DFT results

| Formula | Space group | Theory | Unit-cell volume [Å³] | Number of formula units Z |
|---|---|---|---|---|
| cubic zirconium monophosphide | Fm-3m | r2SCAN+rVV10 | 147.1 | 4 |